Computed values

Calculations on LiSiBO4 in I-4 with DFT (r2SCAN) yield a unit cell volume (14 atoms) of 131.6 Å³ and a volume per atom of 9.400 Å³.

Calculations on L10 CuPd in P4/mmm with MEAM (force field) yield a unit cell volume (Z = 1) of 25.41 Å³.

With DFT (r2SCAN), we obtain for TiCuSi2 in P4/nmm a unit cell volume (8 atoms) of 108.7 Å³ and a volume per atom of 13.59 Å³.

Calculations on YMgTa2N5 in Cmcm with hybrid DFT (HSE06) yield a unit cell volume (Z = 4) of 411.5 Å³ and a volume per atom of 11.43 Å³.

With DFT (r2SCAN), we obtain for AuSbTeSe in R3m a unit cell volume (hexagonal axes) of 302.4 Å³ and a number of atoms in the cell of 12.

Calculations on NdPtSi in I41md with DFT (r2SCAN) yield a unit cell volume of 255.8 Å³, a number of atoms in the cell of 12 and a volume per atom of 21.32 Å³.

Calculations on AlB3P4 in P-43m with MACE-MPA-0 (machine-learned potential) yield a unit cell volume (8 atoms) of 106.8 Å³ and a volume per atom of 13.35 Å³.

With DFT-PBEsol, we obtain for Fe3NiB2 in Fmm2 a unit cell volume (Z = 4) of 207.7 Å³ and a volume per atom of 8.652 Å³.

With rev-vdW-DF2, we obtain for TaSiAs in P4/nmm a unit cell volume of 97.02 Å³ and a number of formula units Z of 2.

Calculations on Al5As4Sb in I-4m2 with GFN1-xTB (tight binding) yield a unit cell volume of 447.8 Å³, a number of formula units Z of 2 and a volume per atom of 22.39 Å³.

Calculations on Cu3PTe2S2 in Pc with DFT-PBEsol yield a unit cell volume of 329.3 Å³, a number of atoms in the cell of 16 and a volume per atom of 20.58 Å³.

Calculations on Cu8MnAl15O32 in C2/m with r2SCAN+U yield a unit cell volume of 1055 Å³, a number of formula units Z of 2 and a volume per atom of 9.420 Å³.

With r2SCAN+rVV10, we obtain for AuCAs in Cmcm a unit cell volume of 394.1 Å³ and a number of atoms in the cell of 24.

Calculations on LaGaSe2 in P21 with DFT-PBEsol yield a unit cell volume (Z = 2) of 191.7 Å³.

Calculations on CdCN2 in R-3m with PET-MAD-S 1.6 (machine-learned potential) yield a unit cell volume (hexagonal axes) of 158.2 Å³ and a number of formula units Z of 3.

With DFT-PBEsol, we obtain for IrPd in R-3m a unit cell volume (hexagonal axes) of 85.29 Å³, a number of formula units Z of 3 and a volume per atom of 14.21 Å³.

With DFT-PBE, we obtain for GeWO5 in I4mm a unit cell volume (Z = 2) of 231.7 Å³.

With DFT (r2SCAN), we obtain for ZrNb2N3 in Immm a unit cell volume of 134.7 Å³ and a number of atoms in the cell of 12.

Calculations on zinc tetraphosphide in P21/c with DFT (r2SCAN) yield a unit cell volume of 183.6 Å³ and a number of formula units Z of 2.

Calculations on Zn2GePbP4 in I-4 with DFT (r2SCAN) yield a unit cell volume (16 atoms) of 348.8 Å³.

Calculations on Ba4Sb2S in I4/mmm with DFT-PBEsol yield a unit cell volume of 588.4 Å³, a number of atoms in the cell of 14 and a volume per atom of 42.03 Å³.

Calculations on HfIr5In4 in P4/mmm with OFR2 yield a unit cell volume of 167.1 Å³ and a number of atoms in the cell of 10.

Calculations on Fe2PdMn in P3m1 with DFT-PBEsol (remark: not the ground state; doubtful) yield a unit cell volume of 46.21 Å³ and a number of formula units Z of 1.

Calculations on trichromium silicide in Pm-3n with HSEsol yield a unit cell volume of 86.22 Å³ and a number of atoms in the cell of 8.